DFT results

According to r2SCAN+U and HSE06, Li2VO(SO4)2 [I4cm] has an elastic stiffness C11 of 124 GPa, an elastic stiffness C12 of 57.7 GPa, an elastic stiffness C13 of 21.0 GPa, an elastic stiffness C33 of 43.0 GPa, an elastic stiffness C44 of 14.0 GPa and an elastic stiffness C66 of 69.2 GPa. At the r2SCAN level, Pd3Se2 [#155] shows a mean atomic volume of 18.9 Å3/atom. According to HSE06, Re on Ta's site in amorphous Ta2O5 (mean over sites) (remark: this method missed its lab check; a learned potential made the glass) has a vertical (Franck–Condon) +2 → +1 transition level above the VBM of 3.60 eV, an unrelaxed charge transition level, energy below E_CBM, +2 → +1 in the +2 geometry of 1.28 eV, a vertical (Franck–Condon) +1 → +2 transition level above the VBM of 1.17 eV, an unrelaxed charge transition level, energy below E_CBM, +1 → +2 in the +1 geometry of 3.71 eV, a vertical (Franck–Condon) +1 → 0 transition level above the VBM of 4.00 eV and an unrelaxed charge transition level, energy below E_CBM, +1 → 0 in the +1 geometry of 0.88 eV. At the r2SCAN level, In6Sn5 [#12] shows an average In Bader charge of 0.12 e and an average Sn Bader charge of -0.15 e. According to r2SCAN+U, BaMn8O16 [#13] has a mean atomic volume of 11.2 Å3/atom. At the r2SCAN level, La2Au4GaSn3 [#115] shows a density of states at the Fermi level with spin-orbit coupling of 0.36 per eV per atom. At the r2SCAN level, KAu4Sn6 [#70] (remark: metallic, and in good metals electrons carry most of the heat) shows a Pugh's ductility index (B/G) of 2.60, a longitudinal wave velocity of 3.19 km s⁻¹, a transverse wave speed cT of 1.61 km s⁻¹, an average sound velocity of 1.81 km s⁻¹, a TD of 185 K and a glass limit of κ_lat of 0.42 W/(m·K). According to HSE06 with spin–orbit coupling, HgGa4As4S [#160] has a Seebeck coefficient α at 600 K without doping of -629 uV/K and a Seebeck coefficient α at 900 K without doping of -437 uV/K. At the HSE06 level, K2ReF8 [#62] shows a size of the largest magnetic moment inside any rhenium atomic sphere of 0.51 Bohr magnetons. At the r2SCAN level, La2Rh6P [#225] shows a Re εr at 633 nm wavelength of -0.10 and an imaginary part of the dielectric constant at a wavelength of 633 nm of 20. According to PBEsol, TaIrGe [F-43m] has an E_f of -0.59 eV atom⁻¹. At the r2SCAN level, In2Ga9Sn [#123] shows a worst-axis resistivity scaling figure of merit ρ0 × λ of 7.81 ×10⁻¹⁶ Ω m².